Compound; Symmetry; Theory; Remark; Net moment [μB/atom]
Al₃ZnPd₄; P4/mmm, tetragonal; r²SCAN; -; 0.0
CoSr₂O₃Br; P2₁/m, monoclinic; r²SCAN+U+rVV10; -; 0.0
RuLi₇O₆; R3, rhombohedral; r²SCAN; -; 0.0
Ca2ZnP2; Cmc21; LAK; -; 0.0
VSrBaO₄; P4/nmm, tetragonal; r²SCAN+U; -; 0.0
Zn₂Li₃NaI₈; P-4, tetragonal; r²SCAN+rVV10; -; 0.0
PtLiSi₄; I4/mcm, tetragonal; r²SCAN; -; 0.0
NbSe₂; C2/m, monoclinic; r²SCAN; -; 0.0
tetragonal GeAs; -; r²SCAN+D4; -; 0.0
In₃LiAs₂Se₂; P-4m2, tetragonal; r²SCAN; -; 0.0
MgNaP; Pnma, orthorhombic; r²SCAN; -; 0.0
RbSiBO₄; F-43m, cubic; PBE; -; 0.0
YB₃O₆; C2/c, monoclinic; r²SCAN+rVV10; -; 0.0
KRh2Sb2; I4/mmm; r²SCAN; -; 0.0
cubic ScK₃F₆; -; r²SCAN+rVV10; -; 0.0
VKO₃; C2/m, monoclinic; r²SCAN; -; 0.0
TiNi4As2; P42/mnm; r²SCAN; -; 0.1
TaV2Co3Sb3; Imm2; PBE; -; 0.3
BOF; Amm2, orthorhombic; r²SCAN+rVV10; -; 0.0
CsOH; Pnma, orthorhombic; r²SCAN; -; 0.0
Cu₂RbCsSe₂; Amm2, orthorhombic; r²SCAN+rVV10; -; 0.0
ScCl; R-3m, rhombohedral; r²SCAN+rVV10; the magnetic order is undecided; 0.4
KLaTiO4; P4/nmm; r²SCAN; -; 0.0
Ta₂CoO₆; Fddd, orthorhombic; r²SCAN+U; -; 0.0